Task: estimate the PBEsol result for Ga2STe2 in Imm2.
Answer: volume of the conventional unit cell 277.7 Å³, number of atoms in the cell 10 and volume per atom 27.77 Å³

Q: What does PBEsol give for In3Ga2PAs4 in Imm2?
A: The volume of the unit cell is 506.6 Å³ and the number of formula units Z is 2.